At the r2SCAN level, cubic CoCu6GeS8 (space group No. 216) shows a plasma frequency of 2.49 eV, an RMS Fermi velocity of 2.77 ×10⁵ m/s, a figure of merit ρ_0λ of 24.1 ×10⁻¹⁶ Ω m² and a current spin polarization of 48 %.
According to r2SCAN, MgPd6In (space group I4mm) has a plasma frequency of 3.62 eV, an RMS Fermi velocity of 3.07 ×10⁵ m/s, a figure of merit ρ_0λ of 15.9 ×10⁻¹⁶ Ω m², a minimum plasma frequency of 3.07 eV, a maximum Drude plasma frequency of 3.87 eV and a resistivity × MFP along the best axis of 14.0 ×10⁻¹⁶ Ω m².
According to r2SCAN, trigonal In2Pd2Sc (space group No. 164) has a plasma frequency of 4.74 eV, an RMS Fermi velocity of 7.42 ×10⁵ m/s, a figure of merit ρ_0λ of 16.7 ×10⁻¹⁶ Ω m², a minimum plasma frequency of 4.11 eV, a maximum Drude plasma frequency of 5.80 eV and a resistivity × MFP along the best axis of 11.0 ×10⁻¹⁶ Ω m².
At the r2SCAN level, Y2PdCu3Ge4 (space group P-4m2) shows a plasma frequency of 4.75 eV, an RMS Fermi velocity of 6.69 ×10⁵ m/s, a figure of merit ρ_0λ of 15.6 ×10⁻¹⁶ Ω m², a minimum plasma frequency of 4.20 eV, a maximum Drude plasma frequency of 5.00 eV and a resistivity × MFP along the best axis of 14.0 ×10⁻¹⁶ Ω m².
According to r2SCAN, orthorhombic Ni4Sc5Si6 (space group No. 71) has a plasma frequency of 1.96 eV, an RMS Fermi velocity of 2.86 ×10⁵ m/s, a figure of merit ρ_0λ of 41.6 ×10⁻¹⁶ Ω m², a minimum plasma frequency of 1.28 eV, a maximum Drude plasma frequency of 2.65 eV and a resistivity × MFP along the best axis of 25.1 ×10⁻¹⁶ Ω m².
At the r2SCAN level, tetragonal Sn4CuV (space group No. 124) shows a plasma frequency of 3.40 eV, an RMS Fermi velocity of 4.08 ×10⁵ m/s, a figure of merit ρ_0λ of 21.1 ×10⁻¹⁶ Ω m², a minimum plasma frequency of 3.23 eV, a maximum Drude plasma frequency of 3.71 eV and a resistivity × MFP along the best axis of 17.2 ×10⁻¹⁶ Ω m².
At the r2SCAN level, tetragonal Ga3Pt12Sb (space group No. 123) shows a plasma frequency of 2.30 eV, an RMS Fermi velocity of 2.67 ×10⁵ m/s, a figure of merit ρ_0λ of 27.0 ×10⁻¹⁶ Ω m², a minimum plasma frequency of 1.34 eV, a maximum Drude plasma frequency of 2.65 eV and a resistivity × MFP along the best axis of 21.1 ×10⁻¹⁶ Ω m².
According to r2SCAN, Ca4PtAu3 (space group Pmm2) has a plasma frequency of 4.24 eV, an RMS Fermi velocity of 6.48 ×10⁵ m/s, a figure of merit ρ_0λ of 19.2 ×10⁻¹⁶ Ω m², a minimum plasma frequency of 3.49 eV, a maximum Drude plasma frequency of 5.25 eV and a resistivity × MFP along the best axis of 13.1 ×10⁻¹⁶ Ω m².
At the r2SCAN level, hexagonal In3La5Br (space group No. 193) shows a plasma frequency of 1.59 eV, an RMS Fermi velocity of 2.21 ×10⁵ m/s, a figure of merit ρ_0λ of 47.2 ×10⁻¹⁶ Ω m², a minimum plasma frequency of 1.31 eV, a maximum Drude plasma frequency of 2.05 eV and a resistivity × MFP along the best axis of 29.8 ×10⁻¹⁶ Ω m².
According to r2SCAN, monoclinic Rh2La6O (space group No. 14) has a plasma frequency of 1.64 eV, an RMS Fermi velocity of 1.86 ×10⁵ m/s, a figure of merit ρ_0λ of 36.8 ×10⁻¹⁶ Ω m², a minimum plasma frequency of 1.44 eV, a maximum Drude plasma frequency of 1.75 eV and a resistivity × MFP along the best axis of 32.5 ×10⁻¹⁶ Ω m².
At the r2SCAN level, orthorhombic PtPd3Fe2 (space group No. 63) shows a plasma frequency of 5.32 eV, an RMS Fermi velocity of 5.65 ×10⁵ m/s, a figure of merit ρ_0λ of 12.0 ×10⁻¹⁶ Ω m², a minimum plasma frequency of 4.59 eV, a maximum Drude plasma frequency of 6.37 eV and a resistivity × MFP along the best axis of 7.64 ×10⁻¹⁶ Ω m².
At the r2SCAN level, cubic Ag16Ca6N (space group No. 229) shows a plasma frequency of 3.16 eV, an RMS Fermi velocity of 5.12 ×10⁵ m/s and a figure of merit ρ_0λ of 27.6 ×10⁻¹⁶ Ω m².
According to r2SCAN, tetragonal GaZn3Cu12 (space group No. 123) has a plasma frequency of 8.01 eV, an RMS Fermi velocity of 10.2 ×10⁵ m/s, a figure of merit ρ_0λ of 8.12 ×10⁻¹⁶ Ω m², a minimum plasma frequency of 7.77 eV, a maximum Drude plasma frequency of 8.13 eV and a resistivity × MFP along the best axis of 7.80 ×10⁻¹⁶ Ω m².
At the r2SCAN level, Co2Te3 (space group R-3c) shows a plasma frequency of 2.68 eV, an RMS Fermi velocity of 4.56 ×10⁵ m/s, a figure of merit ρ_0λ of 35.8 ×10⁻¹⁶ Ω m², a minimum plasma frequency of 2.36 eV, a maximum Drude plasma frequency of 3.21 eV and a resistivity × MFP along the best axis of 28.1 ×10⁻¹⁶ Ω m².
According to r2SCAN, orthorhombic Ga6InCa (space group No. 25) has a plasma frequency of 5.55 eV, an RMS Fermi velocity of 9.22 ×10⁵ m/s, a figure of merit ρ_0λ of 15.6 ×10⁻¹⁶ Ω m², a minimum plasma frequency of 4.08 eV, a maximum Drude plasma frequency of 6.19 eV and a resistivity × MFP along the best axis of 12.2 ×10⁻¹⁶ Ω m².
At the r2SCAN level, trigonal AlZn2La3 (space group No. 164) shows a plasma frequency of 3.00 eV, an RMS Fermi velocity of 2.98 ×10⁵ m/s, a figure of merit ρ_0λ of 19.4 ×10⁻¹⁶ Ω m², a minimum plasma frequency of 2.95 eV, a maximum Drude plasma frequency of 3.03 eV and a resistivity × MFP along the best axis of 18.6 ×10⁻¹⁶ Ω m².
According to r2SCAN, orthorhombic In2Ru2Y5 (space group No. 64) has a plasma frequency of 2.21 eV, an RMS Fermi velocity of 2.54 ×10⁵ m/s, a figure of merit ρ_0λ of 29.8 ×10⁻¹⁶ Ω m², a minimum plasma frequency of 1.48 eV, a maximum Drude plasma frequency of 2.61 eV and a resistivity × MFP along the best axis of 23.7 ×10⁻¹⁶ Ω m².
According to r2SCAN, V4Ru4Rh5 (space group I4/m) has a plasma frequency of 3.39 eV, an RMS Fermi velocity of 2.69 ×10⁵ m/s, a figure of merit ρ_0λ of 12.5 ×10⁻¹⁶ Ω m², a minimum plasma frequency of 3.03 eV, a maximum Drude plasma frequency of 4.00 eV and a resistivity × MFP along the best axis of 9.25 ×10⁻¹⁶ Ω m².
According to r2SCAN, rhombohedral Al5Cu12Y2 (space group No. 166) has a plasma frequency of 4.15 eV, an RMS Fermi velocity of 4.53 ×10⁵ m/s, a figure of merit ρ_0λ of 14.3 ×10⁻¹⁶ Ω m², a minimum plasma frequency of 3.84 eV, a maximum Drude plasma frequency of 4.30 eV and a resistivity × MFP along the best axis of 13.5 ×10⁻¹⁶ Ω m².
At the r2SCAN level, Mg5Al (space group P-62m) shows a plasma frequency of 7.31 eV, an RMS Fermi velocity of 9.74 ×10⁵ m/s, a figure of merit ρ_0λ of 9.71 ×10⁻¹⁶ Ω m², a minimum plasma frequency of 7.31 eV, a maximum Drude plasma frequency of 7.32 eV and a resistivity × MFP along the best axis of 9.19 ×10⁻¹⁶ Ω m².
At the r2SCAN level, tetragonal BiAg2Y5 (space group No. 140) shows a plasma frequency of 2.07 eV, an RMS Fermi velocity of 2.23 ×10⁵ m/s, a figure of merit ρ_0λ of 27.9 ×10⁻¹⁶ Ω m², a minimum plasma frequency of 1.84 eV, a maximum Drude plasma frequency of 2.47 eV and a resistivity × MFP along the best axis of 21.0 ×10⁻¹⁶ Ω m².
At the r2SCAN level, orthorhombic Pd4CaP2 (space group No. 65) shows a plasma frequency of 3.61 eV, an RMS Fermi velocity of 4.75 ×10⁵ m/s, a figure of merit ρ_0λ of 20.3 ×10⁻¹⁶ Ω m², a minimum plasma frequency of 3.23 eV, a maximum Drude plasma frequency of 3.94 eV and a resistivity × MFP along the best axis of 18.0 ×10⁻¹⁶ Ω m².
At the r2SCAN level, monoclinic Zn2RuY (space group No. 11) shows a plasma frequency of 3.45 eV, an RMS Fermi velocity of 3.84 ×10⁵ m/s, a figure of merit ρ_0λ of 17.1 ×10⁻¹⁶ Ω m², a minimum plasma frequency of 2.46 eV, a maximum Drude plasma frequency of 4.07 eV and a resistivity × MFP along the best axis of 12.2 ×10⁻¹⁶ Ω m².
According to r2SCAN, hexagonal ZnTi3C2 (space group No. 194) has a plasma frequency of 3.56 eV, an RMS Fermi velocity of 4.36 ×10⁵ m/s, a figure of merit ρ_0λ of 17.6 ×10⁻¹⁶ Ω m², a minimum plasma frequency of 1.78 eV, a maximum Drude plasma frequency of 4.18 eV and a resistivity × MFP along the best axis of 13.1 ×10⁻¹⁶ Ω m².
At the r2SCAN level, Ca3AgAl3Si2 (space group P-62m) shows a plasma frequency of 2.30 eV, an RMS Fermi velocity of 4.76 ×10⁵ m/s, a figure of merit ρ_0λ of 47.1 ×10⁻¹⁶ Ω m², a minimum plasma frequency of 2.13 eV, a maximum Drude plasma frequency of 2.37 eV and a resistivity × MFP along the best axis of 46.0 ×10⁻¹⁶ Ω m².
At the r2SCAN level, ScNiAuIn (space group F-43m) shows a plasma frequency of 5.53 eV, an RMS Fermi velocity of 6.04 ×10⁵ m/s and a figure of merit ρ_0λ of 9.99 ×10⁻¹⁶ Ω m².
At the r2SCAN+rVV10 level, PtAuBi4 (space group P21/c) shows a plasma frequency of 4.41 eV, an RMS Fermi velocity of 6.45 ×10⁵ m/s, a figure of merit ρ_0λ of 17.5 ×10⁻¹⁶ Ω m², a minimum plasma frequency of 4.26 eV, a maximum Drude plasma frequency of 4.51 eV and a resistivity × MFP along the best axis of 16.9 ×10⁻¹⁶ Ω m².
At the r2SCAN level, monoclinic MoTiSi4 (space group No. 12) shows a plasma frequency of 4.78 eV, an RMS Fermi velocity of 6.39 ×10⁵ m/s, a figure of merit ρ_0λ of 14.3 ×10⁻¹⁶ Ω m², a minimum plasma frequency of 3.78 eV, a maximum Drude plasma frequency of 5.63 eV and a resistivity × MFP along the best axis of 10.8 ×10⁻¹⁶ Ω m².
According to r2SCAN, tetragonal Rh4NbMg3 (space group No. 139) has a plasma frequency of 3.88 eV, an RMS Fermi velocity of 5.40 ×10⁵ m/s, a figure of merit ρ_0λ of 18.9 ×10⁻¹⁶ Ω m², a minimum plasma frequency of 3.81 eV, a maximum Drude plasma frequency of 3.91 eV and a resistivity × MFP along the best axis of 17.6 ×10⁻¹⁶ Ω m².
According to r2SCAN, rhombohedral ScLaAs2 (space group No. 166) has a plasma frequency of 1.50 eV, an RMS Fermi velocity of 4.98 ×10⁵ m/s, a figure of merit ρ_0λ of 110 ×10⁻¹⁶ Ω m², a minimum plasma frequency of 1.48 eV, a maximum Drude plasma frequency of 1.55 eV and a resistivity × MFP along the best axis of 105 ×10⁻¹⁶ Ω m².
According to r2SCAN, monoclinic Ni2DyB2 (space group No. 15) has a plasma frequency of 3.48 eV, an RMS Fermi velocity of 3.51 ×10⁵ m/s, a figure of merit ρ_0λ of 15.6 ×10⁻¹⁶ Ω m², a minimum plasma frequency of 2.66 eV, a maximum Drude plasma frequency of 4.02 eV and a resistivity × MFP along the best axis of 12.2 ×10⁻¹⁶ Ω m².
At the r2SCAN level, La3Rh9Sn3Si2 (space group P-62m) shows a plasma frequency of 2.59 eV, an RMS Fermi velocity of 4.88 ×10⁵ m/s, a figure of merit ρ_0λ of 36.9 ×10⁻¹⁶ Ω m², a minimum plasma frequency of 1.60 eV, a maximum Drude plasma frequency of 3.87 eV and a resistivity × MFP along the best axis of 17.7 ×10⁻¹⁶ Ω m².